Computed values

Ca₆Zn₅Sn (Immm) was studied in r2SCAN, where its interband ε2 (0.5 eV) equals 60, its interband ε2 (0.75 eV) equals 25, its interband ε2 (1 eV) equals 19, its interband ε2 (1.25 eV) equals 11, its interband ε2 (1.5 eV) equals 12 and its interband ε2 (2 eV) equals 12.